Simulation summary

| Compound | Symmetry | System | Method | Remark | Result |
|---|---|---|---|---|---|
| MgZrN2 | I4_1/amd, no. 141 | V_N | r²SCAN with HSE06 band edges | further charges may be stable | E(3+/2+) - E_VBM 0.78 eV; E_CBM - E(3+/2+) 0.82 eV; E(2+/+) - E_VBM 1.52 eV; E_CBM - E(2+/+) 0.07 eV; E(+/0) - E_VBM 1.59 eV; E_CBM - E(+/0) 0.00 eV |
| YRh2Bi2 | Pmmn, no. 59 | - | r²SCAN | - | ω_p 3.71 eV; RMS Fermi velocity 4.80 ×10⁵ m/s; resistivity–mean free path product (ρλ) 18.8 ×10⁻¹⁶ Ω m²; ω_p,min 2.36 eV; largest principal value of ω_p 4.50 eV; resistivity–mean free path product along the best axis 13.0 ×10⁻¹⁶ Ω m² |
| C16H14Cl2Cu2N2O2 | P2_1/c, no. 14 | - | r²SCAN+rVV10 | - | elastic modulus c11 31.7 GPa; elastic modulus c12 10.7 GPa; elastic modulus c13 15.4 GPa; elastic modulus c22 23.6 GPa; elastic modulus c23 15.4 GPa; elastic modulus c33 29.8 GPa |
| MnFe2Si | P4/mmm, no. 123 | up-up-down spin configuration | LDA (VWN) | - | N(E) within ~0.4 eV of E_F 0.946 states/eV per atom; DOS spin polarization near E_F 21.83 %; maximum local spin moment 2.451 μ_B; relative total energy (ferromagnetic start = 0) 88.52 meV per Mn atom |
| Y2AuC2 | I4/mmm, no. 139 | - | r²SCAN | - | average volume per atom 17.0 A^3/atom |
| E-phase TiNiSi | - | dilute limit of Ga doping | r²SCAN | it replaces Si; with a chemical potential of -1.8 eV for the replaced atom | enthalpy of solution from the pure element -0.65 eV |
| BaPt5Sn3 | Cmcm | - | r²SCAN | - | absorptive part of the interband relative permittivity at 0.5 eV 70; absorptive part of the interband relative permittivity at 0.75 eV 52; absorptive part of the interband relative permittivity at 1 eV 35; absorptive part of the interband relative permittivity at 1.25 eV 27; absorptive part of the interband relative permittivity at 1.5 eV 23; absorptive part of the interband relative permittivity at 2 eV 16 |
| NaSrBi | P-62m, no. 189 | - | r²SCAN+rVV10 | - | E_hull 0.0 meV atom⁻¹; atomization energy per atom 2.79 eV per atom; volumetric mass density 5.36 g/cm^3; E_form (SOC) -0.900 eV per atom |
| Ca2NH | R-3m, no. 166 | - | PET-OMAD-S (machine-learned potential) | - | E_f -0.89 eV per atom |
| Cu2WO5 | C2/m | (40-1) surface, ending in O (out of 5 O) over CuW0.5 (out of Cu4W2), 1.5 O (out of 5 O), 3.5 O (out of 5 O), Cu3W1.5 (out of Cu4W2), 4 O (out of 5 O) and 5 O | r²SCAN | - | μ_loc (topmost Cu atoms) 0.56 μ_B |
| CdPaTaO6 | P-31c, no. 163 | - | HSE06 | - | theoretical minimum vertical gap between the valence and conduction bands 4.86 eV; theoretical band gap with SOC 4.74 eV; theoretical spin-orbit-corrected direct band-gap energy 4.74 eV |
| amorphous SiO2 | - | Bi on Si's site, mean over sites | HSE06 | this method missed its lab check; a learned potential made the glass; HSE06 spreads holes too much in silica | E_vert(-1→0) referenced to the valence band maximum 1.72 eV; energy separation from the vertical -1 → 0 level up to the conduction band edge 5.76 eV; E_vert(-2→-1) referenced to the valence band maximum 5.87 eV; energy separation from the vertical -2 → -1 level up to the conduction band edge 1.63 eV |
| Cs4Pa3UO12 | Im-3m, no. 229 | - | r²SCAN shifted to the HSE06 gap | - | long-wavelength refractive index 1.99; high-frequency dielectric constant 3.98; refractive index at a wavelength of 589 nm 2.03; ν_d 40; threshold energy for direct absorption of 1 per micrometer 5.79 eV; theoretical absorption onset relative to the band gap 1.83 eV |
| orthorhombic Cu2ZnSiSe4 | - | +2% equibiaxial strain in (010), other strain components zero | r²SCAN | - | strain energy per atom 8.184 meV atom⁻¹; mean in-plane stress σ_∥ (positive = tensile) 3.032 GPa |
| SrAg2SiSe2S2 | C2, no. 5 | - | r²SCAN | - | bulk modulus B 45 GPa |
| Na5AsS4Cl2 | Amm2 | - | r²SCAN+rVV10 | - | theoretical E_gap 2.37 eV |